DFT results

When NaLuRuH₆ (F4̄3m) is calculated with r2SCAN0, the calculated maximum gap around the Fermi energy is 5.076 eV and the calculated HOMO-LUMO gap is 5.076 eV.
We ran HSE06 on a chromium dopant on an indium site in wolframite indium niobate (1 in 4) and found that its calculated maximum gap around the Fermi energy is 4.171 eV, its calculated HOMO-LUMO gap is 4.171 eV, its cell spin magnetic moment is 3 Bohr magnetons and its maximum site-projected spin moment is 2.643 Bohr magnetons.